Calculated properties

rhombohedral Y₆NbS₁₂ (space group R-3) | r²SCAN | formation energy -2.03 eV/atom
tetragonal Sc₂WO₆ (space group P4₂/mnm), H interstitial (Hᵢ), at the chemical potential limit most favorable to the defect | r2SCAN with HSE06 band edges (remark: further charges may be stable) | formation energy with Fermi level at valence band top (charge +1) -2.12 eV | formation energy with Fermi level at valence band top (charge 0) 1.11 eV | formation energy with Fermi level at valence band top (charge -1) 5.64 eV